First-principles data

crystal	symmetry	system	theory	defect formation energy [eV]
Ge3Si3C2	Pmm2	neutral Si vacancy (site 1 of 3), 32-atom cell, from the pure elements	GGA-PBEsol	0.0
manganese telluride (MnTe2)	#63	neutral missing tellurium atom (VTe), 24-atom cell, Te-rich	rVV10	0.5